formula, symmetry, case, theory, remark, result
Na2PdO2, Immm, Pd on Na's site, r²SCAN with HSE06 band edges, -, emission width at 300 K (hole capture at charge -1) 0.35 eV
Ba₂Sr₃InGa₅, "P-6m2, no. 187", -, r2SCAN meta-GGA, -, "electrons per atom (filled shells, Ga 4s) 1.3; band centre from the Fermi level (filled shells, Ga 4s) -5.97 eV; electrons per atom (filled shells, Ga 4p) 2.5; band centre from the Fermi level (filled shells, Ga 4p) -2.50 eV"
NdNi₉Si₂, "I4₁/amd, no. 141", -, r2SCAN meta-GGA, -, shear modulus 85.1 GPa; Young's modulus 222 GPa; Poisson ratio 0.30; density 8.30 g/cm³; hydrostatic bulk modulus 186 GPa; universal anisotropy index 0.00
I-42d CdGeAs2(110) on I-42d MgSiAs2(110), -, -, r²SCAN+rVV10 with dielectric-dependent hybrid r²SCAN band edges, this method missed its lab check, valence offset (film less substrate) 0.66 eV; conduction offset (film less substrate) -0.86 eV